crystal; symmetry; theory; result; observed
Cd3In4Cl10; I4/mmm; r²SCAN+rVV10; "E_above_hull 61 meV per atom; cohesive energy 2.81 eV atom⁻¹; crystallographic density Dx 4.03 g cm⁻³"; -
La4NiCo3O12; P-1; r²SCAN+U; "E_above_hull 2 meV per atom; crystallographic density Dx 7.10 g cm⁻³"; -
C4H10O; P1; r²SCAN+rVV10; "E_above_hull 75 meV per atom; cohesive energy 4.11 eV atom⁻¹; crystallographic density Dx 1.12 g cm⁻³"; -
trigonal Nb3TeICl6; P3m1; r²SCAN+rVV10; "E_above_hull 8 meV per atom; cohesive energy 4.34 eV atom⁻¹; crystallographic density Dx 4.36 g cm⁻³; formation energy with SOC -1.410 eV atom⁻¹"; -
Rb3NaCe2S6; C2/m; r²SCAN+rVV10; "E_above_hull 0.0 meV per atom; cohesive energy 4.39 eV atom⁻¹; crystallographic density Dx 3.70 g cm⁻³"; -
tetragonal RbKCa2Sb2; P4mm; r²SCAN+rVV10; "E_above_hull 8 meV per atom; cohesive energy 2.94 eV atom⁻¹; crystallographic density Dx 3.15 g cm⁻³; formation energy with SOC -0.981 eV atom⁻¹"; -
orthorhombic Au2O(TeO3)2; Pba2; r²SCAN+rVV10; "E_above_hull 117 meV per atom; cohesive energy 3.61 eV atom⁻¹; crystallographic density Dx 7.80 g cm⁻³; formation energy with SOC -0.653 eV atom⁻¹"; -
rhombohedral PbBi6Te10; R-3m; r²SCAN+rVV10; "E_above_hull 0.0 meV per atom; cohesive energy 2.85 eV atom⁻¹; crystallographic density Dx 7.66 g cm⁻³; formation energy with SOC -0.217 eV atom⁻¹"; formation enthalpy -0.203 eV/atom (298 K)
monoclinic RbAgSrCl4; P2_1/m; r²SCAN+rVV10; "E_above_hull 73 meV per atom; cohesive energy 3.64 eV atom⁻¹; crystallographic density Dx 3.49 g cm⁻³"; -
orthorhombic PbCuScS3; Cmcm; DFT (r2SCAN); "E_above_hull 0.0 meV per atom; cohesive energy 4.49 eV atom⁻¹; crystallographic density Dx 5.71 g cm⁻³; formation energy with SOC -1.173 eV atom⁻¹"; -
Ca2UF8; I4/mmm; r²SCAN+U; "E_above_hull 70 meV per atom; crystallographic density Dx 4.70 g cm⁻³"; -
rhombohedral Rb2Na2HgAs2; R-3m; r²SCAN+rVV10; "E_above_hull 49 meV per atom; cohesive energy 2.01 eV atom⁻¹; crystallographic density Dx 3.86 g cm⁻³; formation energy with SOC -0.477 eV atom⁻¹"; -
rhombohedral TlSnBr3; R3c; r²SCAN+rVV10; "E_above_hull 44 meV per atom; cohesive energy 2.91 eV atom⁻¹; crystallographic density Dx 5.44 g cm⁻³; formation energy with SOC -0.813 eV atom⁻¹"; -
monoclinic Sr2GaPaO6; P2_1/c; DFT (r2SCAN); "E_above_hull 35 meV per atom; cohesive energy 6.17 eV atom⁻¹; crystallographic density Dx 6.90 g cm⁻³; formation energy with SOC -3.192 eV atom⁻¹"; -
hexagonal Ca3BiN; P6_3/mmc; r²SCAN+rVV10; "E_above_hull 58 meV per atom; cohesive energy 3.99 eV atom⁻¹; crystallographic density Dx 4.65 g cm⁻³; formation energy with SOC -1.179 eV atom⁻¹"; -
monoclinic K2CdSbH; P2_1/m; r²SCAN+rVV10; "E_above_hull 2 meV per atom; cohesive energy 2.10 eV atom⁻¹; crystallographic density Dx 3.70 g cm⁻³; formation energy with SOC -0.436 eV atom⁻¹"; -
monoclinic C14H10Au2CuN6; P2_1/c; r²SCAN+rVV10; "E_above_hull 299 meV per atom; cohesive energy 5.07 eV atom⁻¹; crystallographic density Dx 2.97 g cm⁻³; formation energy with SOC 0.138 eV atom⁻¹"; -
trigonal Ba3Ga3TaSi2O14 (BTGS); P321; DFT (r2SCAN); "E_above_hull 0.0 meV per atom; cohesive energy 6.03 eV atom⁻¹; crystallographic density Dx 5.48 g cm⁻³; formation energy with SOC -2.913 eV atom⁻¹"; -
tetragonal Na2PdCl4 (sodium tetrachloropalladate); P4/ncc; DFT (r2SCAN); "E_above_hull 0.0 meV per atom; cohesive energy 3.12 eV atom⁻¹; crystallographic density Dx 2.85 g cm⁻³"; -
tetragonal Cs2AuI4; P4/mmm; r²SCAN+rVV10; "E_above_hull 85 meV per atom; cohesive energy 2.61 eV atom⁻¹; crystallographic density Dx 4.68 g cm⁻³; formation energy with SOC -1.000 eV atom⁻¹"; -
monoclinic MnVF5; C2/c; r²SCAN+U; "E_above_hull 6 meV per atom; crystallographic density Dx 3.59 g cm⁻³"; -
rhombohedral Bi2Sb2Po3Se3; R3m; r²SCAN+rVV10; "E_above_hull 1 meV per atom; cohesive energy 2.86 eV atom⁻¹; crystallographic density Dx 7.99 g cm⁻³; formation energy with SOC -0.177 eV atom⁻¹"; -
monoclinic KYb(BH4)4; C2/c; DFT (r2SCAN); "E_above_hull 31 meV per atom; cohesive energy 3.26 eV atom⁻¹; crystallographic density Dx 1.82 g cm⁻³; formation energy with SOC -0.315 eV atom⁻¹"; -
triclinic NaFeP2O8; P-1; r²SCAN+U; "E_above_hull 106 meV per atom; crystallographic density Dx 3.09 g cm⁻³"; -
CaMoF6; C2/m; r²SCAN+U; "E_above_hull 0.0 meV per atom; crystallographic density Dx 2.92 g cm⁻³"; -
orthorhombic CsMgPuS3; Cmcm; r²SCAN+rVV10; "E_above_hull 41 meV per atom; cohesive energy 4.42 eV atom⁻¹; crystallographic density Dx 4.74 g cm⁻³; formation energy with SOC -1.811 eV atom⁻¹"; -
CsScSe2; R-3m; r²SCAN+rVV10; "E_above_hull 0.0 meV per atom; cohesive energy 4.46 eV atom⁻¹; crystallographic density Dx 4.85 g cm⁻³"; -
trigonal YCuSe2; P3m1; DFT (r2SCAN); "E_above_hull 12 meV per atom; cohesive energy 4.69 eV atom⁻¹; crystallographic density Dx 5.58 g cm⁻³"; YCuSe2 (trigonal, P-3): density 5.57 g/cm³ (X-ray)
trigonal K3Cd2ZnF9; P-3m1; DFT (r2SCAN); "E_above_hull 18 meV per atom; cohesive energy 3.67 eV atom⁻¹; crystallographic density Dx 4.12 g cm⁻³"; -
johachidolite (CaAlB3O7); -; DFT (r2SCAN); "E_above_hull 0.0 meV per atom; cohesive energy 6.63 eV atom⁻¹; crystallographic density Dx 3.45 g cm⁻³"; density 3.37 g/cm³ (johachidolite)
triclinic C32H30Ag2N4O8; P-1; r²SCAN+rVV10; "E_above_hull 186 meV per atom; cohesive energy 5.04 eV atom⁻¹; crystallographic density Dx 1.97 g cm⁻³"; -
rhombohedral ZnIrF6; R-3; DFT (r2SCAN); "E_above_hull 0.0 meV per atom; cohesive energy 3.75 eV atom⁻¹; crystallographic density Dx 6.21 g cm⁻³; formation energy with SOC -2.044 eV atom⁻¹; binding energy per atom relative to free atoms (SOC included) 3.69 eV atom⁻¹"; -